Calculated properties

We ran r²SCAN+rVV10 with HSE06 band edges on Pnnm FeP2(101) on Fd-3m Si(100) and found that its VBM of the film relative to the substrate is -0.522 eV and its CBM of the film relative to the substrate is -0.0236 eV.